## Zr2Fe3Si (P63/mmc)
r2SCAN results
Cv(50 K): 20.4 J/(mol K)
Cv(100 K): 73.2 J/(mol K)
Cv(200 K): 121.8 J/(mol K)
Cv(298 K): 135.6 J/(mol K)
Cv(600 K): 145.8 J/(mol K)
Cv(1000 K): 148.2 J/(mol K)

## LiSmGe (P-62m)
r2SCAN results
Cv(50 K): 21.9 J/(mol K)
Cv(100 K): 43.8 J/(mol K)
Cv(200 K): 62.4 J/(mol K)
Cv(298 K): 68.4 J/(mol K)
Cv(600 K): 73.2 J/(mol K)
Cv(1000 K): 74.1 J/(mol K)

## Ni4TiGeO8 (F-43m)
r2SCAN+U results
Cv(50 K): 22 J/(mol K)
Cv(100 K): 90 J/(mol K)
Cv(200 K): 203 J/(mol K)
Cv(298 K): 262 J/(mol K)
Cv(600 K): 322 J/(mol K)
Cv(1000 K): 339 J/(mol K)

## MnCu7 (Fm-3m)
r2SCAN results
Cv(50 K): 48.8 J/(mol K)
Cv(100 K): 125.6 J/(mol K)
Cv(200 K): 175.2 J/(mol K)
Cv(298 K): 188.0 J/(mol K)
Cv(600 K): 196.8 J/(mol K)
Cv(1000 K): 198.4 J/(mol K)

## eta-AuSn4 (Ccce)
r2SCAN results
Cv(50 K): 79.0 J/(mol K)
Cv(100 K): 109.5 J/(mol K)
Cv(200 K): 120.5 J/(mol K)
Cv(298 K): 123.0 J/(mol K)
Cv(600 K): 124.0 J/(mol K)
Cv(1000 K): 124.5 J/(mol K)

## ZnScCrS4 (Imma)
r2SCAN results
Cv(50 K): 27.3 J/(mol K)
Cv(100 K): 79.1 J/(mol K)
Cv(200 K): 136.5 J/(mol K)
Cv(298 K): 155.4 J/(mol K)
Cv(600 K): 169.4 J/(mol K)
Cv(1000 K): 172.9 J/(mol K)

## Ag2NiInF8 (P2/m)
r2SCAN+U results
Cv(50 K): 76 J/(mol K)
Cv(100 K): 151 J/(mol K)
Cv(200 K): 234 J/(mol K)
Cv(298 K): 265 J/(mol K)
Cv(600 K): 290 J/(mol K)
Cv(1000 K): 296 J/(mol K)

## beta′-MoO3
r2SCAN results
Cv(50 K): 10.4 J/(mol K)
Cv(100 K): 30.4 J/(mol K)
Cv(200 K): 57.6 J/(mol K)
Cv(298 K): 72.4 J/(mol K)
Cv(600 K): 90.0 J/(mol K)
Cv(1000 K): 96.0 J/(mol K)
measured: MoO3 (Pnma): heat capacity = 77.14 J/(mol K) (273 K)

## HfCuGe2 (P4/nmm)
r2SCAN results
Cv(50 K): 29.2 J/(mol K)
Cv(100 K): 66.4 J/(mol K)
Cv(200 K): 89.2 J/(mol K)
Cv(298 K): 94.8 J/(mol K)
Cv(600 K): 98.4 J/(mol K)
Cv(1000 K): 99.2 J/(mol K)

## SrGeOS (Pbcm)
r2SCAN results
Cv(50 K): 23.6 J/(mol K)
Cv(100 K): 52.0 J/(mol K)
Cv(200 K): 78.8 J/(mol K)
Cv(298 K): 88.4 J/(mol K)
Cv(600 K): 96.4 J/(mol K)
Cv(1000 K): 98.4 J/(mol K)

## AgZnMn4Se8 (F-43m)
r2SCAN results
Cv(50 K): 127 J/(mol K)
Cv(100 K): 245 J/(mol K)
Cv(200 K): 316 J/(mol K)
Cv(298 K): 333 J/(mol K)
Cv(600 K): 346 J/(mol K)
Cv(1000 K): 347 J/(mol K)

## AgMnPdO4 (Imma)
r2SCAN+U results
Cv(50 K): 24.5 J/(mol K)
Cv(100 K): 56.0 J/(mol K)
Cv(200 K): 107.8 J/(mol K)
Cv(298 K): 135.8 J/(mol K)
Cv(600 K): 163.1 J/(mol K)
Cv(1000 K): 170.1 J/(mol K)

## GeAsTe3 (P21/m)
r2SCAN+rVV10 results
Cv(50 K): 67.0 J/(mol K)
Cv(100 K): 103.0 J/(mol K)
Cv(200 K): 118.5 J/(mol K)
Cv(298 K): 122.0 J/(mol K)
Cv(600 K): 124.0 J/(mol K)
Cv(1000 K): 124.5 J/(mol K)

## LiHoP4O12 (C2/c)
r2SCAN results
Cv(50 K): 41 J/(mol K)
Cv(100 K): 108 J/(mol K)
Cv(200 K): 212 J/(mol K)
Cv(298 K): 279 J/(mol K)
Cv(600 K): 380 J/(mol K)
Cv(1000 K): 419 J/(mol K)

## ZrSi2O6 (C2/c)
r2SCAN results
Cv(50 K): 17.1 J/(mol K)
Cv(100 K): 51.3 J/(mol K)
Cv(200 K): 108.0 J/(mol K)
Cv(298 K): 144.0 J/(mol K)
Cv(600 K): 193.5 J/(mol K)
Cv(1000 K): 212.4 J/(mol K)

## ZnBe3Te4 (P-43m)
r2SCAN results
Cv(50 K): 56.8 J/(mol K)
Cv(100 K): 103.2 J/(mol K)
Cv(200 K): 152.0 J/(mol K)
Cv(298 K): 173.6 J/(mol K)
Cv(600 K): 192.0 J/(mol K)
Cv(1000 K): 196.8 J/(mol K)

## Ag3Fe(CN)6 (P-31m)
r2SCAN results
Cv(50 K): 94 J/(mol K)
Cv(100 K): 160 J/(mol K)
Cv(200 K): 248 J/(mol K)
Cv(298 K): 291 J/(mol K)
Cv(600 K): 339 J/(mol K)
Cv(1000 K): 366 J/(mol K)

## RbUBr6 (R-3)
r2SCAN+rVV10 results
Cv(50 K): 122.4 J/(mol K)
Cv(100 K): 166.4 J/(mol K)
Cv(200 K): 189.6 J/(mol K)
Cv(298 K): 194.4 J/(mol K)
Cv(600 K): 198.4 J/(mol K)
Cv(1000 K): 199.2 J/(mol K)

## Ba2MnIrO6 (Fm-3m)
r2SCAN+U results
Cv(50 K): 54 J/(mol K)
Cv(100 K): 120 J/(mol K)
Cv(200 K): 183 J/(mol K)
Cv(298 K): 211 J/(mol K)
Cv(600 K): 238 J/(mol K)
Cv(1000 K): 245 J/(mol K)

## TbPS (Pnma)
r2SCAN results
Cv(50 K): 15.9 J/(mol K)
Cv(100 K): 38.4 J/(mol K)
Cv(200 K): 60.6 J/(mol K)
Cv(298 K): 67.5 J/(mol K)
Cv(600 K): 72.9 J/(mol K)
Cv(1000 K): 74.1 J/(mol K)

## NiTi2O2(PO4)2 (P21/c)
r2SCAN+U results
Cv(50 K): 24 J/(mol K)
Cv(100 K): 88 J/(mol K)
Cv(200 K): 188 J/(mol K)
Cv(298 K): 248 J/(mol K)
Cv(600 K): 326 J/(mol K)
Cv(1000 K): 354 J/(mol K)

## TiTaAl (P63/mmc)
r2SCAN results
Cv(50 K): 13.2 J/(mol K)
Cv(100 K): 36.3 J/(mol K)
Cv(200 K): 59.4 J/(mol K)
Cv(298 K): 66.9 J/(mol K)
Cv(600 K): 72.6 J/(mol K)
Cv(1000 K): 74.1 J/(mol K)

## La3AgSiSe7 (P63)
r2SCAN results
Cv(50 K): 121 J/(mol K)
Cv(100 K): 215 J/(mol K)
Cv(200 K): 269 J/(mol K)
Cv(298 K): 284 J/(mol K)
Cv(600 K): 295 J/(mol K)
Cv(1000 K): 298 J/(mol K)

## ordered Ga0.25Al0.75As (P-43m)
r2SCAN results
Cv(50 K): 10.6 J/(mol K)
Cv(100 K): 24.4 J/(mol K)
Cv(200 K): 39.2 J/(mol K)
Cv(298 K): 44.4 J/(mol K)
Cv(600 K): 48.4 J/(mol K)
Cv(1000 K): 49.4 J/(mol K)